Simulation summary

We ran a hydrogen-like model (on r2SCAN's band mass) on the point defect Te_Bi in Ga8BiAs7 in F-43m, No. 216 (remark: a hydrogen-like estimate) and found that its EC − ED (HSE06) is 0.00 eV and its HSE06 depth of the defect's deepest level from the nearer band edge is 0.00 eV.

When the point defect Vac_Te in Rb2ZnSiTe4 in I-42m, No. 121 is calculated with the study of a defect in HSE06 (with r2SCAN's lattice and size correction), the EC − ED (HSE06) is 1.07 eV and the HSE06-calculated depth of the deepest anion vacancy defect level, measured from the nearer of the VBM and CBM is 0.89 eV.